* monolayer MoSe2 on AuAl2(111): r2SCAN+rVV10 unrelaxed W_sep 0.601 J/m^2, interfacial spacing 2.62 Å, contact work function 4.43 eV
* 1L SnS/Sc(0001): r2SCAN+rVV10 (remark: the sheet didn't stay whole) unrelaxed W_sep 4.96 J/m^2, contact work function 3.72 eV, change in vacuum level upon adsorption of the 2D material 0.424 eV